Calculated properties

compound  space group  method  gravimetric heat capacity at constant volume (298 K) [J/g·K]
pucherite (BiVO$_4$)  -  r2SCAN meta-GGA  0.354
RbIO3  R3m  r2SCAN meta-GGA  0.395
Mg2Zn3SeS4  I-4m2  r2SCAN meta-GGA  0.497
SnSe2  Fd-3m  r²SCAN+rVV10  0.259